| Formula | Space group | Theory | Unit-cell volume [Å³] | Number of formula units Z |
|---|---|---|---|---|
| Sr2AgCuS4 | C2/m | r²SCAN | 384.3 | 2 |
| K2PdBr5 | C2/m | r2SCAN+rVV10 | 1007 | 4 |